When a (010) slab of orthorhombic Ge4TeSe3 in Pmn21 (outermost layer Ge, subsurface GeTeSe) is calculated with r²SCAN+rVV10, the surface relaxation Δz of the outer Ge atoms (relative to the slab center, outward positive) is -0.48 Å.
We ran r2SCAN on orthorhombic V2GaSn2 in Cmce and found that its reflectivity for light of wavelength 450 nm is 51 %, its reflectivity for light of wavelength 550 nm is 54 %, its reflectivity for light of wavelength 633 nm is 54 % and its reflectivity for light of wavelength 650 nm is 54 %.